DFT results

Calculations on CoPd4Al5 (P4/mmm) with r²SCAN (remark: metallic, and in good metals electrons carry most of the heat) yield a bulk-to-shear modulus ratio of 2.42, a P-wave velocity V_P of 5.96 km/s, a S-wave velocity V_S of 3.08 km/s, an average elastic wave velocity v_m of 3.44 km/s, a characteristic Debye temperature Θ of 429 K and a minimum lattice thermal conductivity of 1.2 W/m-K. With Stillinger-Weber (force field), we obtain for Hg3ZnSeTe3 (Pmm2) (under biaxial strain of +2.4% in the (001) plane) a cell volume per atom of 31.4 A^3/atom.